CuSiO3 (space group Pmma); rVV10 (remark: not the ground state; without LO-TO splitting); highest zone-center phonon 1020 cm-1